First-principles data

At the DFT-HSE06 level, Li2Ba3(O2)4 (P-1) shows a magnetic moment of 0.00 μB/formula unit.
According to DFT-r2SCAN, wurtzite MgTe has a net moment of 0.00 μB/formula unit.
According to r2SCANh, Sn2AgNa3O6 (#12) has a magnetic moment of 0.00 μB/formula unit.
According to r2SCAN+rVV10, Cs2RbAuGe4 (Pmmn) has a magnetic moment of 0.00 μB per formula unit.
According to DFT-r2SCAN, KAuI4O12 (#1) has a total spin moment of 0.00 μB per formula unit.
According to r2SCAN+rVV10, Ce2ZnAs4 (Cmm2) (remark: the magnetic order is undecided) has a net moment of 0.03 μB/formula unit.
According to DFT-r2SCAN, MnFe3B2 (Fmm2) has a total magnetic moment per formula unit of 9.65 μB.
At the r2SCAN+rVV10 level, Fe2CdS4 (#82) shows a total magnetic moment per formula unit of 0.00 μB.
According to DFT-r2SCAN, NiMnGe (#63) (remark: another spin order may be lower) has a net moment of 3.88 μB/formula unit.
According to DFT (LDA), Cu3NiCo4 (#3) (remark: another spin order may be lower) has a total magnetic moment of 6.83 μB per formula unit.
At the PBE+U level, W2Cr2O9 (#70) shows a total spin moment per formula unit of 0.00 μB.
According to DFT-r2SCAN, Ti2Ge (#62) (remark: the magnetic order is undecided) has a net magnetic moment of 0.00 μB per formula unit.
At the DFT-r2SCAN level, Rh5Sr6O15 (#155) shows a magnetic moment of 0.00 μB per formula unit.
At the r2SCAN+rVV10 level, Mg3KCs2P3 (#129) shows a total magnetic moment of 0.00 μB per formula unit.
According to r2SCAN+rVV10, HgMgSi2P4 (#82) has a magnetic moment of 0.00 μB per formula unit.
According to DFT-r2SCAN, Ba6N3H2Br (#12) has a total spin moment of 0.00 μB per formula unit.
At the DFT-r2SCAN level, LiSrVO4 (P31c) shows a net magnetic moment of 0.00 μB per formula unit.
At the DFT-r2SCAN level, AlMnAg2S4 (#82) shows a total spin moment of 4.0 μB per formula unit.
At the DFT-PBEsol level, TiKS2 (#166) (remark: other calculations of this phase find no net moment) shows a total spin moment of 0.84 μB/formula unit.
According to SOGGA, DyCu2Si2 (I4/mmm) (remark: other calculations of this phase find no net moment) has a total spin moment of 4.71 μB/formula unit.
According to DFT-PBEsol, FeNi (#221) has a magnetic moment of 3.46 μB/formula unit.
According to DFT-PBEsol, Ti2MnGa5 (P4/mmm) has a net moment per formula unit of 0.00 μB.
At the DFT-r2SCAN level, In2SrP2 (#194) shows a total magnetic moment of 0.00 μB per formula unit.
At the r2SCAN+U level, Fe4P3O12 (#9) shows a magnetic moment of 0.00 μB per formula unit.
According to r2SCAN+U, NiTeO3 (#62) has a total spin moment of 0.00 μB/formula unit.
According to DFT-r2SCAN, TiSc2Na2KSe6 (#2) (remark: the magnetic order is undecided) has a net magnetic moment of 1.00 μB/formula unit.
At the r2SCAN+rVV10 level, ZnNaP7 (#1) shows a total magnetic moment of 0.00 μB per formula unit.
At the SCAN level, orthorhombic CrB (remark: in its own antiferromagnetic order) shows a magnetic moment of 0.00 μB/formula unit.
According to DFT-r2SCAN, Si3P5H7 (#1) has a magnetic moment of 0.00 μB per formula unit.
At the r2SCAN+rVV10 level, La3BiO7 (Cmcm) shows a total spin moment of 0.00 μB per formula unit.
According to r2SCAN+rVV10, GGG (Ga5Gd3O12) (remark: in its own antiferromagnetic order) has a magnetic moment of 0.00 μB per formula unit.
At the r2SCANh level, La4As2O9 (P1) shows a magnetic moment of 0.00 μB per formula unit.